Calculated properties

rev-vdW-DF2 gives CCl4 (I-43m) a calculated least direct gap of 3.60 eV.
PBEsol predicts that the Al₃Ni(112̄0) surface (R3̄m, No. 166) (5.6 Å thin film) has a surface energy of 1.41 J/m2.